First-principles data

At the r²SCAN+rVV10 level, monoclinic C11H16Cl3N3OV (P2_1) shows a shortest N–H distance of 1.03 Å, a shortest H–C distance of 1.08 Å, a shortest N–C distance of 1.15 Å, a shortest C–C bond length of 1.38 Å, a shortest V–O distance of 1.58 Å and a shortest H–Cl distance of 2.21 Å.

According to r²SCAN+rVV10 with HSE06 band edges, AlP (110)/CuGaS2 (110) (remark: this method missed its lab check) has a conduction-band offset (AlP minus CuGaS2) of -0.03 eV.

At the r2SCAN level, Sc8P3Te4Se (R-3m) shows an electronic density of states at the Fermi level N(E_F) of 0.42 per eV per atom.

According to DD-RSH-CAM, a F dopant on a Te site (FTe) in cubic CaTe2 (Pa-3) has a (+/-) charge transition level above the VBM of 0.93 eV and a (+/-) charge transition level below the CBM of 2.04 eV.